Calculated properties

We ran G0W0 with the Wannier-Mott model (from r2SCAN) on Rb₂Sb₂Te₅ (P1̄) (remark: estimated for the indirect exciton, with the direct one at 1.07 eV, and with the binding by the Wannier-Mott model) and found that its calculated optical gap by G0W0 and the Bethe-Salpeter equation is 0.81 eV.
We ran G0W0 with the Wannier-Mott model (from r2SCAN) on ZnBe₄Se₅ (P2₁) (remark: estimated for the indirect exciton, with the direct one at 4.84 eV, and with the binding by the Wannier-Mott model) and found that its calculated optical gap by G0W0 and the Bethe-Salpeter equation is 4.53 eV.
We ran G0W0 with the Bethe-Salpeter equation (from r2SCAN) on CaMg₂P₂ (P3̄m1) (remark: estimated for the indirect exciton, with the direct one at 3.38 eV) and found that its calculated optical gap by G0W0 and the Bethe-Salpeter equation is 2.40 eV.
We ran G0W0 with the Bethe-Salpeter equation (from r2SCAN) on La₃AlO₆ (Cmc2₁) (remark: estimated for the indirect exciton, with the direct one at 6.33 eV) and found that its calculated optical gap by G0W0 and the Bethe-Salpeter equation is 6.18 eV.